RbPbScF6 (space group #74) was studied in DFT-r2SCAN, where its 3d orbital population per Sc atom (occupied states) equals 1.0, its occupied Sc 3d band centre relative to the VBM equals -3.68 eV, its 2p orbital population per F atom (occupied states) equals 5.6 and its occupied F 2p band centre relative to the VBM equals -2.75 eV.
HfZrAs2Se2 (space group #44) was studied in DFT-r2SCAN, where its 5d orbital population per Hf atom (occupied states) equals 2.9, its 4d orbital population per Zr atom (occupied states) equals 2.9, its 4s orbital population per As atom (occupied states) equals 1.6, its occupied As 4s band center relative to the Fermi level equals -10.79 eV, its 4p orbital population per As atom (occupied states) equals 3.5 and its occupied As 4p band center relative to the Fermi level equals -2.91 eV.
Within DFT-r2SCAN, Li5Ca9(BO3)7F2 (space group #1) is found to have a 2p orbital population per B atom (occupied states) of 1.1, an occupied B 2p band centre relative to the VBM of -4.26 eV, a 2p orbital population per O atom (occupied states) of 5.1, an occupied O 2p band centre relative to the VBM of -2.60 eV, a 2p orbital population per F atom (occupied states) of 5.8 and an occupied F 2p band centre relative to the VBM of -4.07 eV.
C26H24Cl2FeN8O10S2 (space group #2) was studied in r2SCAN+rVV10, where its 2p orbital population per N atom (occupied states) equals 3.3, its occupied N 2p band centre relative to the VBM equals -5.27 eV, its 1s orbital population per H atom (occupied states) equals 0.6, its occupied H 1s band centre relative to the VBM equals -6.44 eV, its 3p orbital population per S atom (occupied states) equals 3.7 and its occupied S 3p band centre relative to the VBM equals -5.00 eV.
LaIr2Sn2 (space group #11) was studied in DFT-r2SCAN, where its 5s orbital population per Sn atom (occupied states) equals 1.3, its occupied Sn 5s band center relative to the Fermi level equals -7.95 eV, its 5p orbital population per Sn atom (occupied states) equals 2.6 and its occupied Sn 5p band center relative to the Fermi level equals -3.39 eV.
Within DFT-r2SCAN, Ti6PdGe2 (space group #189) is found to have a 3d orbital population per Ti atom (occupied states) of 2.9, an occupied Ti 3d band center relative to the Fermi level of -1.44 eV, a 4d orbital population per Pd atom (occupied states) of 9.1, an occupied Pd 4d band center relative to the Fermi level of -4.51 eV, a 4s orbital population per Ge atom (occupied states) of 1.4 and an occupied Ge 4s band center relative to the Fermi level of -9.07 eV.
Within DFT-r2SCAN, Sc3PdGa3 (space group #12) is found to have a 3d orbital population per Sc atom (occupied states) of 1.7, an occupied Sc 3d band center relative to the Fermi level of -1.58 eV, a 4d orbital population per Pd atom (occupied states) of 9.2, an occupied Pd 4d band center relative to the Fermi level of -3.64 eV, a 4s orbital population per Ga atom (occupied states) of 1.2 and an occupied Ga 4s band center relative to the Fermi level of -6.49 eV.
Within r2SCAN+U, Mn4Nb2O9 (space group P-3c1) is found to have a 3d orbital population per Mn atom (occupied states) of 5.2, an occupied Mn 3d band centre relative to the VBM of -2.42 eV, a 4d orbital population per Nb atom (occupied states) of 2.6, an occupied Nb 4d band centre relative to the VBM of -4.95 eV, a 2p orbital population per O atom (occupied states) of 5.0 and an occupied O 2p band centre relative to the VBM of -3.76 eV.
La4AuO4I3 (space group #38) was studied in r2SCAN+rVV10, where its 5d orbital population per La atom (occupied states) equals 1.3, its occupied La 5d band centre relative to the VBM equals -2.65 eV, its 4f orbital population per La atom (occupied states) equals 0.2, its occupied La 4f band centre relative to the VBM equals -1.80 eV, its 5d orbital population per Au atom (occupied states) equals 9.8 and its occupied Au 5d band centre relative to the VBM equals -1.69 eV.
Cs2PdBrCl3 (space group #38) was studied in r2SCAN+rVV10, where its 3p orbital population per Cl atom (occupied states) equals 5.6 and its occupied Cl 3p band centre relative to the VBM equals -2.14 eV.
Zr2Pd9Bi (space group #123) was studied in DFT-r2SCAN, where its 4d orbital population per Zr atom (occupied states) equals 2.7, its occupied Zr 4d band center relative to the Fermi level equals -3.52 eV, its 4d orbital population per Pd atom (occupied states) equals 9.3, its occupied Pd 4d band center relative to the Fermi level equals -3.37 eV, its 6s orbital population per Bi atom (occupied states) equals 1.7 and its occupied Bi 6s band center relative to the Fermi level equals -11.50 eV.
BaBeNpN3 (space group #2) was studied in DFT-r2SCAN, where its 2p orbital population per N atom (occupied states) equals 4.0 and its occupied N 2p band centre relative to the VBM equals -2.79 eV.
ordered Ag2Te0.5Se0.5 (space group #38) was studied in DFT-r2SCAN, where its 4p orbital population per Se atom (occupied states) equals 4.9 and its occupied Se 4p band center relative to the Fermi level equals -3.44 eV.
PtSiP (space group #61) was studied in DFT-r2SCAN, where its 5d orbital population per Pt atom (occupied states) equals 8.8, its occupied Pt 5d band centre relative to the VBM equals -4.81 eV, its 3p orbital population per Si atom (occupied states) equals 2.6, its occupied Si 3p band centre relative to the VBM equals -4.50 eV, its 3p orbital population per P atom (occupied states) equals 3.6 and its occupied P 3p band centre relative to the VBM equals -4.04 eV.
Ca2PbSnCl8 (space group #10) was studied in r2SCAN+rVV10, where its 3p orbital population per Cl atom (occupied states) equals 5.6 and its occupied Cl 3p band centre relative to the VBM equals -2.49 eV.
Within DFT-r2SCAN, GdAlCO (space group R-3m) is found to have a 5d orbital population per Gd atom (occupied states) of 1.6, an occupied Gd 5d band centre relative to the VBM of -4.34 eV, a 4f orbital population per Gd atom (occupied states) of 7.1, an occupied Gd 4f band centre relative to the VBM of -4.44 eV, a 3p orbital population per Al atom (occupied states) of 1.3 and an occupied Al 3p band centre relative to the VBM of -5.12 eV.
Hf4Ir2In5 (space group #10) was studied in DFT-r2SCAN, where its 5p orbital population per In atom (occupied states) equals 2.2 and its occupied In 5p band center relative to the Fermi level equals -3.20 eV.
Fr2ICl (space group R-3m) was studied in r2SCAN+rVV10, where its 5p orbital population per I atom (occupied states) equals 5.7, its occupied I 5p band centre relative to the VBM equals -0.22 eV, its 3p orbital population per Cl atom (occupied states) equals 5.8 and its occupied Cl 3p band centre relative to the VBM equals -1.15 eV.
C12H28Cs2MgN12O22 (space group #2) was studied in r2SCAN+rVV10, where its 2p orbital population per N atom (occupied states) equals 3.9, its occupied N 2p band centre relative to the VBM equals -4.78 eV, its 1s orbital population per H atom (occupied states) equals 0.4 and its occupied H 1s band centre relative to the VBM equals -6.74 eV.
Within DFT-r2SCAN, rock-salt terbium arsenide is found to have a 5d orbital population per Tb atom (occupied states) of 2.0, a 4s orbital population per As atom (occupied states) of 1.5, an occupied As 4s band center relative to the Fermi level of -10.31 eV, a 4p orbital population per As atom (occupied states) of 3.9 and an occupied As 4p band center relative to the Fermi level of -2.23 eV.
Ba3Ir(CN)3 (space group #176) was studied in DFT-r2SCAN, where its 5p orbital population per Ba atom (occupied states) equals 5.9, its occupied Ba 5p band centre relative to the VBM equals -13.87 eV, its 5d orbital population per Ir atom (occupied states) equals 7.8, its occupied Ir 5d band centre relative to the VBM equals -3.64 eV, its 2p orbital population per C atom (occupied states) equals 2.8 and its occupied C 2p band centre relative to the VBM equals -5.93 eV.
Hf2Ni3AuAl2 (space group #156) was studied in DFT-r2SCAN, where its 3p orbital population per Al atom (occupied states) equals 2.6 and its occupied Al 3p band center relative to the Fermi level equals -3.29 eV.
La4ReBr5 (space group #12) was studied in r2SCAN+rVV10, where its 4p orbital population per Br atom (occupied states) equals 5.3 and its occupied Br 4p band center relative to the Fermi level equals -5.25 eV.
Within r2SCAN+rVV10, SrCaPbCl6 (space group P42nm) is found to have a 6s orbital population per Pb atom (occupied states) of 2.0, an occupied Pb 6s band centre relative to the VBM of -5.56 eV, a 6p orbital population per Pb atom (occupied states) of 1.2, a 3p orbital population per Cl atom (occupied states) of 5.7 and an occupied Cl 3p band centre relative to the VBM of -1.56 eV.